cubic Cu3B7O13Cl, Cl 2p core electrons, reference: BiOCl, in space group 129 by r2SCAN => EB measured from E_VBM 195.40 eV, chemical shift of the core level -0.10 eV, initial-state contribution to the core-level shift -0.48 eV, final-state contribution to the core-level shift 0.38 eV
TmCuW2O8 (P2/c) by r2SCAN => average Tm vibrational frequency ωav 124 cm⁻¹, average Cu vibrational frequency ωav 114 cm⁻¹, average W vibrational frequency ωav 194 cm⁻¹, average O vibrational frequency ωav 463 cm⁻¹
GdMg3 (Fm-3m), (111) surface, ending in Mg over Mg and Mg by r2SCAN => work function φ 3.2 eV
SrCuSF (P4/nmm), (1 0 1) surface plane, top layer Sr, then CuF by r2SCAN => unoccupied surface-state position below the conduction band edge 0.56 eV, mean of the two principal surface stresses (tension positive) 0.1 N/m
Ba2SrYO4 (P2/m) by r2SCAN => Ba-5d N(EF) per eV per Ba atom 0.66, Sr-4d N(EF) per eV per Sr atom 0.13, Y-4d N(EF) per eV per Y atom 0.16, O-2p N(EF) per eV per O atom 0.025
BaO3 (Aea2), under 10 GPa pressure by r2SCAN+D3(BJ) => cell volume per atom 14 Å³ per atom
Ca2NF (Fd-3m), nitrogen self-interstitial (N_i) by r2SCAN with HSE06 band edges => number of unpaired electrons (q = 0) 1, number of unpaired electrons (q = -1) 0.00, number of unpaired electrons (q = -2) 1, number of unpaired electrons (q = -3) 0.00
ScOBr (Pmmn), temperature: 300 by r2SCAN+rVV10 => c-axis lattice thermal conductivity at room temperature from the Boltzmann transport equation with r2SCAN 0.59 W/m·K
Ba2SrF6 (Immm) by r2SCAN => electron DOS mass mde 0.52 m_0, CB effective density of states at room temperature 9.4e+18 per cm³, ΔE to next CB 0.70 eV, hole effective mass 8.3 m_0, effective hole mass for density of states calculations 18 m_0, NV (300 K) 1.8e+21 per cm³
α-CsSb (P212121), (001) surface by r2SCAN => surface energy σ 0.1 J/m²
YGeSi (Cmcm) by r2SCAN => 3p orbital population per Si atom (occupied states) 2.9, EF-referenced center of mass of the occupied Si 3p partial DOS -2.90 eV
ordered Mg0.125Zn0.875Se (F-43m), at T = 300 K by r2SCAN => median mean free path of heat carriers 130 nm, median group velocity of heat-carrying phonons 2.0 km s⁻¹, median lifetime of the phonons responsible for heat conduction 52 ps
Ca2ZnF8 (P-1) by r2SCAN => energy above the convex hull 91 meV atom⁻¹, E_coh 4.09 eV per atom, volumetric mass density 3.38 g/cm^3
UBrCl2 (Cmcm) by r2SCAN+rVV10 shifted to the HSE06 gap => theoretical excess of the optical onset over the energy gap 0.07 eV, lowest photon energy with direct absorption coefficient α_dir ≥ 10 μm⁻¹ 2.76 eV, linear absorption coefficient (direct transitions, 589 nm) 0.00 per μm, ideal solar conversion efficiency of a 0.5 micron thick PV cell without phonon-assisted absorption 12.6 %
ordered SrSe0.5S0.5 (R-3m), at T = 600 K by r2SCAN+rVV10 => 100 × F_cubic/F_harmonic at classical thermal displacements 25, percentage contribution of four-phonon processes to the scattering of heat-carrying phonons 16, coherences' conductivity κC as a percentage of total lattice thermal conductivity 3
NiMnI4 (R-3m) by r2SCAN+U+rVV10 => net spin moment 0.5 μ_B/atom
Cu2TiTe3 (C2/m), copper self-interstitial (Cu_i), growth conditions giving the lowest defect formation energy by r2SCAN with HSE06 band edges => E_form at the VBM (q = +1) 0.40 eV, E_form at the VBM (q = 0) 0.59 eV, E_form at the VBM (q = -1) 1.22 eV
CuGa2Te4 (I-42m), started as I-42m by rMS-RPBEl => density of states within about 0.2 eV of the Fermi energy 0.500 states/eV per atom, total energy with respect to the Fmm2 structure -0.98 meV atom⁻¹
Li2MnAsO6 (C2) by r2SCAN+U => first-neighbor distance r(As–O) 1.82 Å, first-neighbor distance r(Mn–O) 1.87 Å, first-neighbor distance r(Li–O) 1.98 Å
Li2TlAsS4 (I-42m) by r2SCAN => energy spacing of the two uppermost valence bands 0.69 eV
ordered Hf0.5Zr0.5O2 (Pc), tungsten–strontium defect pair (WHf–SrHf), ordered alloy by PBE0 => (0/1-) thermodynamic transition level above the valence band edge 3.81 eV, (1-/2-) thermodynamic transition level above the valence band edge 4.29 eV, (2-/3-) thermodynamic transition level above the valence band edge 5.33 eV
Zr5CAs3 (P6_3/mcm) by r2SCAN => ρλ along the worst axis 32.4 ×10⁻¹⁶ Ω m²
TlCoFeF6 (P-1) by r2SCAN+U => energy above the convex hull 18 meV atom⁻¹, volumetric mass density 5.04 g/cm^3, ΔEf with SOC -2.380 eV per atom
TiZrTa2N4 (Pmm2) by PBEsol => formation energy per atom -1.6 eV per atom